Simulation summary

| compound | symmetry | theory | result |
|---|---|---|---|
| orthorhombic Sc3BO6 | Cmc21 | HSE06+D3 | unit-cell volume 392.4 Å³; number of formula units Z 4 |
| Cs2Mg2I5Br | I4/mmm | rev-vdW-DF2 | cell volume (20 atoms) 762.4 Å³; volume per atom 38.12 Å³ |
| alpha-SnO | P4/nmm | LDA | cell volume 66.52 Å³; number of atoms in the cell 4 |
| rhombohedral GaAlNSb | R3m | PBEsol | unit cell volume (hexagonal axes) 414.9 Å³; number of formula units Z 6 |
| cubic Fe3Ge | Pm-3n | MACE-MPA-0 (machine-learned potential) | unit cell volume (Z = 2) 97.48 Å³; volume per atom 12.18 Å³ |
| tetragonal Sr2TiSiN4 | I-4 | HSE06 | volume of the conventional unit cell 230.9 Å³; number of atoms in the cell 16; volume per atom 14.43 Å³ |
| tetragonal Mo2Ru5GaB2 | P4/mbm | r²SCAN | cell volume V (Z = 2) 247.8 Å³ |
| LaYCu2O4 | P2/m | r²SCAN | unit cell volume (Z = 1) 133.5 Å³; volume per atom 16.68 Å³ |
| suolunite (Ca2Si2O5(OH)2·H2O) | - | r2SCAN+rVV10 | volume of the conventional unit cell 1290 Å³; number of formula units Z 8 |
| tetragonal Na3SbS4 | P-421c | PBEsol | cell volume (Z = 2) 362.2 Å³ |
| orthorhombic YCoIr4 | Cmmm | r²SCAN | volume of the unit cell 196.3 Å³; number of formula units Z 2 |
| TlPt2Se3 | P-3m1 | r²SCAN | unit cell volume 290.5 Å³; number of formula units Z 2; volume per atom 24.21 Å³ |